We ran DFT (PBEsol) on orthorhombic N1 O2 Sr1 Ta1 in Pmc2$_1$ and found that its volume of the unit cell (Z = 2) is 131.2 Å³.
We ran r2SCAN meta-GGA on rhombohedral Cu2 In1 Rh1 Sc4 in R$\bar{3}$m and found that its volume of the unit cell (hexagonal axes) is 440.2 Å³ and its number of formula units Z is 3.